DFT results

- L12 TiPd$_{3}$, at 300 K: DFT (r2SCAN) cubic force at classical thermal amplitudes (% of harmonic) 17, four-phonon share of heat-carrying phonon scattering in per cent 9, Wigner coherence term as a percentage of total κ$_{L}$ 3
- Sr3Cu2Fe2O5S2 [I4/mmm], (001) surface, ending in half a plane of Cu over S: DFT (r2SCAN) outward relaxation of surface Cu atoms relative to the slab center -0.56 angstrom
- Cs3OBr [P63/mmc]: r²SCAN+rVV10 ΔE$_{f}$ -1.58 eV atom⁻¹
- La$_{2}$RuAl$_{3}$ [R$\bar{3}$m, rhombohedral]: DFT (r2SCAN) DOS(E$_{F}$) 0.67 per eV per atom
- trigonal LaSnSbO6 [P-31m, trigonal]: DFT (PBEsol) hole conductivity effective mass (directional harmonic mean) 2.356 m_0, energy relative to the P312 ordering 35.92 meV atom⁻¹
- NbFe$_{6}$Al$_{5}$ (100) [Immm, orthorhombic], terminated by NbFe$_{6}$Al$_{5}$ over NbFe$_{6}$Al$_{5}$: DFT (r2SCAN) magnetic moment within the atomic spheres of the uppermost Fe atoms 2.68 Bohr magnetons
- HfZrO$_{4}$ (hafnium zirconate) [Pc, monoclinic], Al–Mg defect pair ($\mathrm{Al_{Hf}}$–$\mathrm{Mg_{Hf}}$), an ordered alloy: hybrid DFT (HSE06) spin magnetic moment in the -3 charge state 0 Bohr magnetons
- CrVF$_{5}$ [C2/c, monoclinic]: hybrid DFT (HSE06) theoretical electronic band gap 2.28 eV
- perovskite neodymium scandium oxide: DFT (r2SCAN) elastic constant C$_{11}$ 288 GPa, elastic constant C$_{12}$ 116 GPa, elastic constant C$_{13}$ 131 GPa, elastic constant C$_{22}$ 265 GPa, elastic constant C$_{23}$ 115 GPa, elastic constant C$_{33}$ 294 GPa
- Ba$_{7}$ZnBi$_{2}$O$_{2}$ [I4/mmm, tetragonal]: r²SCAN+rVV10 bulk resistivity times mean free path along the axis where the product is largest 218 ×10⁻¹⁶ Ω m², transport spin polarization -79 %
- ScH2 on AlN(000-1): r²SCAN with HSE06 band edges (remark: this method failed its lab check) n-SBH 2.24 eV, p-SBH 3.37 eV
- NaCuTeSe$_{3}$ [P2$_{1}$/m, monoclinic]: r²SCAN+rVV10 main component V$_{zz}$ of the EFG tensor at Na -0.41 ×10²¹ V/m², η$_{Q}$(Na) 0.29, Na quadrupolar coupling magnitude 1.04 MHz, Na NQR frequency ν$_{NQR}$ (highest line) 0.526 MHz, main component V$_{zz}$ of the EFG tensor at Cu -2.25 ×10²¹ V/m², η$_{Q}$(Cu) 0.67